Calculated properties

compound	symmetry	method	result
Li8TaNb7O24	R3	r2SCAN meta-GGA	conduction-band Fröhlich electron–phonon coupling constant 4.05; Eb (electron polaron) 363 meV; dimensionless Fröhlich hole–phonon coupling constant 4.35; hole polaron binding energy 392 meV; average longitudinal optical (LO) phonon energy 85 meV
SrMg2CrN4	Pmn21	r2SCAN meta-GGA	conduction-band Fröhlich electron–phonon coupling constant 2.66; Eb (electron polaron) 191 meV; polaron mass for electrons 5.8 mₑ; dimensionless Fröhlich hole–phonon coupling constant 2.06; hole polaron binding energy 148 meV; hole polaron effective mass 3.1 mₑ